Simulation summary

Compound & Space group & System & Method & Specific surface energy [J m-2] \\
\hline
SnIn2ZnSr & I4mm, #107 & (100) surface plane & r2SCAN & 0.55 \\
V2Ti2C3 & C2/m, #12 & (010) surface plane, 4.5-Å-thick slab & PBEsol & 3.59 \\